## hexagonal GaN, C substitutional on Ga (C_Ga)
HSE06 results
remark: shallow levels aren't counted
most positive stable charge state: 2 e
lower limit of the stable charge-state range: 1 e

## Si-I, S–N complex (S_Si–N_Si)
HSE06 results
remark: shallow levels aren't counted
most positive stable charge state: 1 e
lower limit of the stable charge-state range: 0 e

## ZB InP, vacancy–Zn complex (Va_P–Zn_In)
HSE06 results
remark: shallow levels aren't counted
most positive stable charge state: 2 e
lower limit of the stable charge-state range: 0 e

## alpha-quartz O₂Si in P3₂21, Zr–Hf complex (Zr_Si–Hf_Si)
HSE06 results
remark: shallow levels aren't counted
most positive stable charge state: 1 e
lower limit of the stable charge-state range: -1 e